Simulation summary

AgIn2AsS2 in Cc by G0W0 with spin-orbit coupling → calculated band-gap energy 0.95 eV
Gd3GaO in Pm-3m, #221 by HSE12s (remark: not the ground state) → calculated band-gap energy 0.00 eV